Calculated properties

AlCa3N in Pm-3m, #221 by r²SCAN => volume 23.4 Å³ per atom